DFT results

We ran DFT (r2SCAN) on MnCuP (Pnma) and found that its Bader partial charge averaged over Mn sites is 0.97 e, its Bader partial charge averaged over Cu sites is 0.17 e and its Bader partial charge averaged over P sites is -1.14 e.
We ran DFT (r2SCAN) on the Mg-Pb compound Mg2Pb (Fm-3m) and found that its Bader partial charge averaged over Mg sites is 1.50 e and its Bader partial charge averaged over Pb sites is -3.00 e.
When Ag5SbO5 (C2/m) is calculated with DFT (r2SCAN), the Bader partial charge averaged over Ag sites is 0.57 e, the Bader partial charge averaged over Sb sites is 3.03 e and the Bader partial charge averaged over O sites is -1.18 e.
When TlBa2AcF8 (thallium barium actinium fluoride) (I-4m2) is calculated with DFT (r2SCAN), the Bader partial charge averaged over Tl sites is 0.87 e, the Bader partial charge averaged over Ba sites is 1.73 e, the Bader partial charge averaged over Ac sites is 2.48 e and the Bader partial charge averaged over F sites is -0.85 e.
When the Mg-Au-Bi compound Mg10AuBi4 (I4/m) is calculated with r2SCAN+rVV10, the Bader partial charge averaged over Mg sites is 1.47 e, the Bader partial charge averaged over Au sites is -4.55 e and the Bader partial charge averaged over Bi sites is -2.54 e.
We ran r2SCAN+rVV10 on Cu2 Ge1 Si1 Te4 (Fmm2) and found that its Bader partial charge averaged over Cu sites is 0.23 e, its Bader partial charge averaged over Ge sites is 0.42 e, its Bader partial charge averaged over Si sites is 0.77 e and its Bader partial charge averaged over Te sites is -0.41 e.
We ran DFT (r2SCAN) on Rb3Sm2YO6 (rubidium samarium yttrium oxide) (C2/m) and found that its Bader partial charge averaged over Rb sites is 0.80 e, its Bader partial charge averaged over Sm sites is 2.11 e, its Bader partial charge averaged over Y sites is 2.17 e and its Bader partial charge averaged over O sites is -1.47 e.
When BaAl2Sb2 (barium aluminum antimonide) (R-3m) is calculated with r2SCAN+rVV10, the Bader partial charge averaged over Ba sites is 1.26 e and the Bader partial charge averaged over Sb sites is -1.81 e.
We ran DFT (r2SCAN) on Y5Rh4Zn (P4/mmm) and found that its Bader partial charge averaged over Y sites is 1.59 e, its Bader partial charge averaged over Rh sites is -1.69 e and its Bader partial charge averaged over Zn sites is -1.21 e.
When MgCrB4 (magnesium chromium boride) (P6/mmm) is calculated with DFT (r2SCAN), the Bader partial charge averaged over Mg sites is 1.68 e, the Bader partial charge averaged over Cr sites is 1.18 e and the Bader partial charge averaged over B sites is -0.71 e.
When Rb3Mn2SnF9 (rubidium manganese tin fluoride) (P-3m1) is calculated with r2SCAN+U, the Bader partial charge averaged over Rb sites is 0.90 e, the Bader partial charge averaged over Mn sites is 1.64 e, the Bader partial charge averaged over Sn sites is 1.65 e and the Bader partial charge averaged over F sites is -0.85 e.
We ran DFT (r2SCAN) on Ra2YbTaO6 (radium ytterbium tantalum oxide) (Fm-3m) and found that its Bader partial charge averaged over Ra sites is 1.61 e, its Bader partial charge averaged over Yb sites is 2.14 e, its Bader partial charge averaged over Ta sites is 2.98 e and its Bader partial charge averaged over O sites is -1.39 e.
We ran r2SCAN+rVV10 on hexagonal LaBr3 (P63/m) and found that its Bader partial charge averaged over La sites is 2.02 e and its Bader partial charge averaged over Br sites is -0.67 e.
We ran r2SCAN+rVV10 on Ge1 Hg1 Se1 (Pmn21) and found that its Bader partial charge averaged over Hg sites is 0.00 e, its Bader partial charge averaged over Ge sites is 0.66 e and its Bader partial charge averaged over Se sites is -0.66 e.
When Ba3Cu2Sb4 (C2/m) is calculated with r2SCAN+rVV10, the Bader partial charge averaged over Ba sites is 1.31 e, the Bader partial charge averaged over Cu sites is -0.21 e and the Bader partial charge averaged over Sb sites is -0.87 e.
We ran DFT (r2SCAN) on B4 In1 O7 (Pmn21) and found that its Bader partial charge averaged over In sites is 1.48 e, its Bader partial charge averaged over B sites is 2.44 e and its Bader partial charge averaged over O sites is -1.61 e.
We ran DFT (r2SCAN) on Bi4 C3 Sc10 (I4/mmm) and found that its Bader partial charge averaged over Sc sites is 1.48 e, its Bader partial charge averaged over C sites is -2.40 e and its Bader partial charge averaged over Bi sites is -1.91 e.
We ran DFT (r2SCAN) on the Co-Ni compound Co2Ni (C2/m) and found that its Bader partial charge averaged over Co sites is 0.07 e and its Bader partial charge averaged over Ni sites is -0.13 e.
We ran DFT (r2SCAN) on PdCuSn2 (P-3m1) and found that its Bader partial charge averaged over Pd sites is -0.71 e, its Bader partial charge averaged over Cu sites is -0.21 e and its Bader partial charge averaged over Sn sites is 0.46 e.
When BaYFe2O5 (barium yttrium iron oxide) (P4/mmm) is calculated with r2SCAN+U, the Bader partial charge averaged over Ba sites is 1.56 e, the Bader partial charge averaged over Y sites is 2.23 e, the Bader partial charge averaged over Fe sites is 1.59 e and the Bader partial charge averaged over O sites is -1.39 e.
When Ba2 Mg2 O1 Sb2 (P63/mmc) is calculated with r2SCAN+rVV10, the Bader partial charge averaged over Ba sites is 1.36 e, the Bader partial charge averaged over Mg sites is 1.58 e, the Bader partial charge averaged over Sb sites is -2.12 e and the Bader partial charge averaged over O sites is -1.65 e.
We ran DFT (r2SCAN) on YRuB (yttrium ruthenium boride) (P-6m2) and found that its Bader partial charge averaged over Y sites is 1.70 e, its Bader partial charge averaged over Ru sites is -1.16 e and its Bader partial charge averaged over B sites is -0.54 e.
When Sc4GeSbSe2 (P2/m) is calculated with DFT (r2SCAN), the Bader partial charge averaged over Sc sites is 1.61 e, the Bader partial charge averaged over Ge sites is -1.91 e, the Bader partial charge averaged over Sb sites is -1.62 e and the Bader partial charge averaged over Se sites is -1.46 e.
We ran DFT (r2SCAN) on the La-Ni-Ga compound LaNi2Ga2 (P4/nmm) and found that its Bader partial charge averaged over La sites is 1.52 e, its Bader partial charge averaged over Ni sites is -0.62 e and its Bader partial charge averaged over Ga sites is -0.14 e.